Calculated properties

[r²SCAN+rVV10] bilayer CuSe2Cl: energy per unit area required to separate the layers = 0.283 J/m², tangential stiffness = 21.1 GPa/nm, vertical separation Δz from the lower layer's top atom to the upper layer's bottom atom = 2.31 Å